Calculated properties

Q: What does r²SCAN give for Ir2RuMn in P4/mmm?
A: The resistivity × MFP, worst axis is 17.8 ×10⁻¹⁶ Ω m².

Task: estimate the r2SCAN shifted to the HSE06 gap result for DyAl3C3 in P63/mmc.
Answer: refractive index for 589 nm light polarised normal to the c axis 3.49 and n (E ∥ c, λ = 589 nm) 3.70

Q: What does r2SCAN+SOC give for ordered Ba0.8Ca0.2Te in I4/mmm (remark: doubtful)?
A: The electron band mass is 0.39 m0.

Task: estimate the r2SCAN+U result for Cr2CeK3O8 in Cm.
Answer: nearest-neighbour bond length d(Cr–O) 1.62 Å, nearest-neighbour bond length d(Ce–O) 2.16 Å and nearest-neighbour bond length d(K–O) 2.56 Å

Task: estimate the HSE result for interstitial Al in chalcopyrite AlCuS2 (remark: further charges may be stable).
Answer: transition level ε(+/0) measured from the VBM 2.49 eV, transition level ε(+/0) measured down from the CBM 0.67 eV, transition level ε(0/−) measured from the VBM 2.87 eV and transition level ε(0/−) measured down from the CBM 0.29 eV

Q: What does r²SCAN give for Sn5ZnCu2Ca4 in Pm?
A: The heat of formation is -0.48 eV atom⁻¹.

Task: estimate the rVV10 result for GaInTe3 in Cmc2_1 (+4.5% uniaxial strain along [100]).
Answer: lowest q = 0 optical phonon frequency ν_opt (minus sign if imaginary) 21.07 cm-1

Q: What does r²SCAN give for MgO in Fm-3m?
A: The theoretical bandgap is 5.73 eV.
Measurements on MgO (Fm-3m) find a band gap of 7.7 eV (direct, optical).

Q: What does HSE give for PtBaNaH3 in P6_3/mmc?
A: The theoretical bandgap is 1.82 eV.

Task: estimate the r²SCAN result for Li4Yb(BO3)2 in Pnnm.
Answer: nearest-neighbour bond length d(B–O) 1.38 Å, nearest-neighbour bond length d(Li–O) 1.92 Å and nearest-neighbour bond length d(Yb–O) 2.34 Å

Q: What does r²SCAN give for SnCdCu2Se2S2 in C2 (at 300 K)?
A: The lattice contribution to the thermal conductivity is 4.3 W/(m K), the lattice thermal conductivity κ_pure of isotopically pure material is 4.3 W/(m K), the κL at 100 nm grain size is 1.9 W/(m K), the lattice contribution to the thermal diffusivity is 2.5 mm²/s, the volumetric heat capacity at constant volume is 1.71 MJ/(m³ K) and the heat-capacity-weighted phonon–phonon linewidth in per cent of frequency is 3.6.

Q: What does r²SCAN give for AcGaTiO5 in C2/c?
A: The heat of formation is -3.12 eV atom⁻¹.

Q: What does r2SCAN+rVV10 give for K2NbI2Br4 in C2/m?
A: The electron band mass is 2.20 m0.

Task: estimate the r²SCAN result for OsMn2N in P-6m2.
Answer: site magnetic moment (max.) 2.60 μ_B, net magnetization 0.00 T, unsigned degree of spin polarisation at EF 0.00 % and energy change from FM to the most stable non-FM ordering -238 meV per magnetic atom

Q: What does r²SCAN give for GaRuMg in Amm2?
A: The Ru 4d partial density of states at the Fermi level per eV per Ru atom is 0.76, the Ga 4s partial density of states at the Fermi level per eV per Ga atom is 0.020 and the Ga 4p partial density of states at the Fermi level per eV per Ga atom is 0.28.

Q: What does r2SCAN+rVV10 give for PuAgFrSe3 in Cmcm?
A: The number of 4d electrons per silver atom in filled states is 9.7, the barycentre of the filled part of the Ag 4d band referenced to the valence band edge Ev is -3.89 eV, the number of 6d electrons per plutonium atom in filled states is 2.4, the number of 5f electrons per plutonium atom in filled states is 5.1, the barycentre of the filled part of the Pu 5f band referenced to the valence band edge Ev is -1.39 eV and the number of 4p electrons per selenium atom in filled states is 4.6.

Q: What does r2SCAN + SOC give for electrons in NbAgCs2S4 in Fddd?
A: The thermoelectric power at 900 K and a carrier density of 1e+18 cm⁻³ is -799 μV/K, the thermoelectric power at 900 K and a carrier density of 1e+19 cm⁻³ is -600 μV/K, the thermoelectric power at 900 K and a carrier density of 1e+20 cm⁻³ is -402 μV/K and the thermoelectric power at 900 K and a carrier density of 1e+21 cm⁻³ is -206 μV/K.

Task: estimate the r2SCAN+rVV10 result for Cu2Mg2Ca3Sb4 in P-3m1 (at 300 K).
Answer: κ-weighted median phonon group velocity for transport along the least conductive direction 1.7 km/s and median heat-carrier lifetime in the least thermally conductive direction 14 ps

Task: estimate the r²SCAN result for Sr2Ag6Zn in P-3m1.
Answer: resistivity × MFP, worst axis 24.9 ×10⁻¹⁶ Ω m²

Task: estimate the r2SCAN+rVV10 result for Rh(110)/ZnAs2(100).
Answer: shortest film–substrate distance 2.41 Å and interfacial dipole energy 0.39 eV

Task: estimate the the study of a defect (r2SCAN+rVV10, against HSE06's band edges) result for Li replacing Al in AlCd2AgTe4 in I-42m.
Answer: ΔEf of the defect at midgap under optimal growth conditions for its formation 0.83 eV

Task: estimate the r²SCAN result for Zn2Ni9Ti in P4/mmm.
Answer: net magnetization 0.25 T and DOS spin polarization at EF -61 %

Task: estimate the r²SCAN result for NiAs-type TiTe (at 3 GPa).
Answer: relative volume change -3.192 %

Task: estimate the r²SCAN result for GaMg2Si in P2_1/m.
Answer: plasma frequency 4.98 eV, rms Fermi velocity ⟨v_F²⟩^(1/2) 9.98 ×10⁵ m/s, bulk resistivity × electron mean free path 20.4 ×10⁻¹⁶ Ω m², plasma frequency along the direction where it is lowest 3.97 eV, maximum plasma frequency 5.81 eV and best-axis ρλ 16.2 ×10⁻¹⁶ Ω m²

Task: estimate the r²SCAN result for the CaSeO3(100) surface in P2_1/c.
Answer: E_surf 0.26 J/m²

Task: estimate the r2SCAN+U result for ZrCoCa2O6 in P2_1/c.
Answer: convex hull distance ΔE_hull 65 meV atom⁻¹ and ρ 4.75 g/cm³

Q: What does HSE give for a neutral vacancy on the Se sublattice (site 5 of 6) in ZnCd5Se6 in P3m1 (36-atom cell)?
A: The theoretical largest Eg near the Fermi energy is 1.740 eV and the theoretical gap between the highest occupied and lowest unoccupied levels is 1.740 eV.

Q: What does MACE-MPA-0 (machine-learned potential) give for ordered FeMn2In0.75Ga0.25 in Pm-3m?
A: The B0 is 111 GPa.

Q: What does r²SCAN give for AlTiFe2 in P4/mmm?
A: The Vzz(Al) is -0.95 ×10²¹ V/m², the asymmetry parameter η of the Al EFG tensor is 0.00, the Al quadrupolar coupling magnitude is 3.35 MHz and the highest pure quadrupole resonance frequency of aluminum is 1.01 MHz.

Q: What does r2SCAN+rVV10 give for Bi5Pt2Sr4 in P2/m?
A: The CIELAB lightness L* is 74, the a* is 1, the yellowness (b*) is -2 and the CIELAB chroma C* is 2.

Q: What does r²SCAN give for Ga7Ag3Mg in P3m1?
A: The Ag 4d partial density of states at the Fermi level per eV per Ag atom is 0.053, the Ga 4s partial density of states at the Fermi level per eV per Ga atom is 0.094 and the Ga 4p partial density of states at the Fermi level per eV per Ga atom is 0.34.

Q: What does r²SCAN give for AgCrTiS4 in I212121?
A: The shear modulus G is 25.8 GPa, the Young's modulus E is 70.4 GPa, the Poisson's coefficient ν is 0.36, the ρ is 4.14 g/cm³, the hydrostatic bulk modulus is 85.0 GPa and the universal anisotropy index A^U is 0.37.